Computed values

mBJ run on CrO6Sr2Ta in I4/m (remark: not the ground state) finished: total magnetization per formula unit = 3.0 μB
r2SCAN run on Ba3MgO9Ru2 in P63/mmc finished: total magnetization per formula unit = 0.00 μB
r²SCAN+rVV10 run on ClF4Rb in I4/mcm finished: total magnetization per formula unit = 0.00 μB
r²SCAN+U run on K5Mo11O31 in Pm (remark: the magnetic order is undecided) finished: total magnetization per formula unit = 5.73 μB
r2SCAN run on tetragonal strontium bismuth tantalate finished: total magnetization per formula unit = 0.00 μB
r2SCAN run on Hf3N6Si2 in P-3m1 finished: total magnetization per formula unit = 0.00 μB
r2SCAN run on As2Cu2LiY in P-3m1 finished: total magnetization per formula unit = 0.00 μB
LDA run on CrPt5 in P4/mmm finished: total magnetization per formula unit = 0.00 μB
r²SCANh run on AlN27Sc18Y8 in P3m1 finished: total magnetization per formula unit = 0.00 μB
r2SCAN run on Ir3Mg in Imm2 finished: total magnetization per formula unit = 0.00 μB
r2SCAN run on AuZn2Zr in Fm-3m finished: total magnetization per formula unit = 0.00 μB
r2SCAN run on K4LiNb3O10 in Cm finished: total magnetization per formula unit = 0.00 μB